Compound  Symmetry  Functional  Result
LiO6ScSi2 clinopyroxene  C2/c, No. 15  DFT-r2SCAN  electron Frohlich coupling 6.27; mean longitudinal polar phonon 85 meV
Al2CO  P-4m2, No. 115  DFT-r2SCAN  electron Frohlich coupling 0.768; electron polaron binding 70 meV; electron polaron mass 0.34 m_e; hole Frohlich coupling 1.36; hole polaron binding 126 meV; hole polaron mass 1.1 m_e
B4F2O6Sr  P-1, No. 2  DFT-r2SCAN  electron Frohlich coupling 2.93; electron polaron binding 211 meV; electron polaron mass 1.2 m_e; hole Frohlich coupling 14.7; mean longitudinal polar phonon 69 meV
LaN3Ta  Cm, No. 8  DFT-r2SCAN  electron Frohlich coupling 1.11; electron polaron binding 77 meV; electron polaron mass 1.0 m_e; mean longitudinal polar phonon 68 meV
MgO4Zn3  Pmn21, No. 31  DFT-r2SCAN  electron Frohlich coupling 0.974; electron polaron binding 72 meV; electron polaron mass 0.31 m_e; hole Frohlich coupling 2.96; hole polaron binding 225 meV; hole polaron mass 4.9 m_e
Al4BaO7  Pmn21, No. 31  DFT-r2SCAN  electron Frohlich coupling 3.43; electron polaron binding 150 meV; electron polaron mass 0.88 m_e; hole Frohlich coupling 16.1; mean longitudinal polar phonon 42 meV
Sn7GeO16  Immm  DFT-r2SCAN  electron Frohlich coupling 1.04; electron polaron binding 76 meV; electron polaron mass 0.27 m_e; hole Frohlich coupling 2.73; hole polaron binding 205 meV; hole polaron mass 2.7 m_e
Ba(OH)I·4H2O  P-1  r²SCAN+rVV10 and r²SCAN  electron Frohlich coupling 3.71; electron polaron binding 133 meV; electron polaron mass 1.0 m_e; hole Frohlich coupling 10.7; mean longitudinal polar phonon 34 meV
LuO24Y15  C2, No. 5  DFT-r2SCAN  electron Frohlich coupling 1.92; electron polaron binding 143 meV; electron polaron mass 0.80 m_e; mean longitudinal polar phonon 73 meV
γ-Si3N4  Fd-3m  DFT-r2SCAN  electron Frohlich coupling 0.794; electron polaron binding 101 meV; electron polaron mass 0.46 m_e; hole Frohlich coupling 1.59; hole polaron binding 205 meV; hole polaron mass 1.3 m_e
SrCa2BiN  P4/mmm  r²SCAN+rVV10 and r²SCAN  electron Frohlich coupling 0.620; electron polaron binding 22 meV; electron polaron mass 0.18 m_e; hole Frohlich coupling 0.618; hole polaron binding 21 meV; hole polaron mass 0.21 m_e
MgZn3W4O16  P2  DFT-r2SCAN  electron Frohlich coupling 2.86; electron polaron binding 205 meV; electron polaron mass 3.0 m_e; hole Frohlich coupling 4.65; hole polaron binding 336 meV; mean longitudinal polar phonon 69 meV
In2O6W  P42/mnm, No. 136  DFT-r2SCAN  electron Frohlich coupling 1.82; electron polaron binding 141 meV; electron polaron mass 0.91 m_e; hole Frohlich coupling 3.17; hole polaron binding 253 meV; hole polaron mass 4.1 m_e
CuAlSnSe4  I-4  r²SCAN+rVV10 and r²SCAN  electron Frohlich coupling 0.246; electron polaron binding 7.3 meV; electron polaron mass 0.18 m_e; hole Frohlich coupling 0.487; hole polaron binding 15 meV; mean longitudinal polar phonon 30 meV
Ge7SnTe8  R3m, No. 160  r²SCAN+rVV10 and r²SCAN  electron Frohlich coupling 0.199; electron polaron binding 3.6 meV; electron polaron mass 0.20 m_e; hole Frohlich coupling 0.120; hole polaron binding 2.2 meV; hole polaron mass 0.083 m_e
Bi4O7  P-1, No. 2  DFT-r2SCAN  electron Frohlich coupling 2.87; electron polaron binding 138 meV; electron polaron mass 2.6 m_e; mean longitudinal polar phonon 46 meV